Simulation summary

Within DFT (r2SCAN), CaIrGe2 (Cmcm) is found to have a unit cell volume of 304.5 Å³ and a number of atoms in the cell of 16.